SnNi6As (P4/mmm)
functional: r²SCAN
C11: 273 GPa
C12: 161 GPa
C13: 153 GPa
C33: 282 GPa
C44: 90.6 GPa
C66: 91.3 GPa